Calculated properties

According to DFT (PBE), Cs2Cu3ZrF12 in R-3m has a unit cell volume (hexagonal axes, Z = 3) of 962.9 Å³.
According to DFT (r2SCAN), WZnSrBaO6 in #216 has a unit cell volume of 519.5 Å³ and a number of atoms in the cell of 40.
At the SevenNet-l3i5 (machine-learned potential) level, Ni3CoFe in #63 shows a unit cell volume of 216.9 Å³ and a number of formula units Z of 4.
According to N12, AlInPd2 in #123 has a unit cell volume of 63.19 Å³ and a number of formula units Z of 1.
According to PET-OMat-S (machine-learned potential), VGaSr2O6 in #123 has a unit cell volume (Z = 1) of 120.0 Å³.
According to PET-OMat-S (machine-learned potential), MgV2O4 in Cmcm (remark: not the ground state) has a unit cell volume (28 atoms) of 286.0 Å³.
At the DFT (r2SCAN) level, half-Heusler TbNiSb in F-43m shows a unit cell volume of 254.8 Å³ and a number of atoms in the cell of 12.
At the DFT (PBEsol) level, In2GeSiO7 in #8 shows a unit cell volume of 272.7 Å³ and a number of formula units Z of 2.
According to DFT (LDA), Ga3BSb4 in #160 has a unit cell volume (hexagonal axes) of 604.3 Å³ and a number of formula units Z of 3.
At the DFT (LDA) level, AlSc3 in #139 shows a unit cell volume (Z = 2) of 161.1 Å³.
At the DFT (PBEsol) level, Ga2ZnTi5 in #139 shows a unit cell volume (16 atoms) of 245.9 Å³.
At the DFT (PBEsol) level, Ga2AlP2Sb in P3m1 shows a unit cell volume of 137.1 Å³ and a number of atoms in the cell of 6.
At the r2SCAN+rVV10 level, Tl2TeI6 in #14 shows a unit cell volume (18 atoms) of 721.3 Å³.
According to DFT (PBEsol), Y3Ca in #187 has a unit cell volume of 131.8 Å³ and a number of formula units Z of 1.
At the DFT (r2SCAN) level, BiPd2Hf in #123 shows a unit cell volume of 78.44 Å³, a number of atoms in the cell of 4 and a volume per atom of 19.61 Å³.
At the DFT (PBE) level, CsCl-type AlRu shows a unit cell volume of 27.09 Å³ and a number of atoms in the cell of 2.
According to DFT (r2SCAN), Au2RhSc8 in #12 has a unit cell volume of 465.5 Å³ and a number of atoms in the cell of 22.
At the DFT (r2SCAN) level, HgPd2Se3 in P-3m1 shows a unit cell volume of 254.0 Å³ and a number of formula units Z of 2.
At the DFT (PBEsol) level, CuAu-type GaInAs2 shows a unit cell volume of 101.6 Å³ and a number of formula units Z of 1.
According to DFT (PBEsol), ZnSiPSb in #9 has a unit cell volume of 359.2 Å³, a number of atoms in the cell of 16 and a volume per atom of 22.45 Å³.
According to EAM (force field), Fe5Co2 in R-3m has a unit cell volume (hexagonal axes, 21 atoms) of 241.8 Å³.
At the PET-OMAD-S (machine-learned potential) level, Cd2ZnTe3 in P3m1 shows a unit cell volume of 192.8 Å³ and a number of formula units Z of 1.
According to PET-OMat-S (machine-learned potential), Pb6Sn2Se5TeS2 in #6 has a unit cell volume of 478.9 Å³ and a number of formula units Z of 1.
At the DFT (r2SCAN) level, In7MnCd8Cs8F48 in #2 shows a unit cell volume of 1284 Å³, a number of formula units Z of 1 and a volume per atom of 17.84 Å³.